Computed values

| crystal | space group | method | highest hole effective mass in any crystal direction [m0] | vertical energy spacing from the valence band edge to the next band below [eV] | minimum energy spacing between the highest and second-highest valence bands near the band edge [eV] | magnitude of the exchange splitting of the valence band edge [eV] |
|---|---|---|---|---|---|---|
| Be4ZrN4 | P4/nbm | r2SCAN meta-GGA | 6.36 | 0.70 | 0.30 | 0.00 |